Simulation summary

We ran r²SCAN with HSE06 band edges on the point defect Se_Al in AgAl3As2Se2 [P-4m2] (1d position, fractional coordinates 0, 0, 0.5, optimal growth conditions for forming this defect) and found that its charge-state +1 formation energy (EF at the VB maximum) is 2.12 eV, its charge-state 0 formation energy (EF at the VB maximum) is 3.03 eV and its charge-state -1 formation energy (EF at the VB maximum) is 4.15 eV.
We ran r²SCAN+rVV10 with HSE06 band edges on the point defect Te_Zn in Mg3ZnTe4 [P-43m] (optimal growth conditions for forming the defect) and found that its charge-state +3 formation energy (EF at the VB maximum) is 1.22 eV, its charge-state +2 formation energy (EF at the VB maximum) is 0.51 eV, its charge-state +1 formation energy (EF at the VB maximum) is 0.85 eV, its charge-state 0 formation energy (EF at the VB maximum) is 1.60 eV, its charge-state -1 formation energy (EF at the VB maximum) is 3.42 eV and its charge-state -2 formation energy (EF at the VB maximum) is 5.34 eV.